First-principles data

RuCo4Ag3 (space group P1, no. 1) by r2SCAN meta-GGA (remark: doubtful: it relaxed to a cell whose proportions differ from the given one's by over 8%; another spin order may be lower) → total spin moment per formula unit 9.61 μB
Ti3Tc3Ge2Si (space group P-62m, no. 189) by r2SCAN meta-GGA → total magnetic moment 0.00 μB/formula unit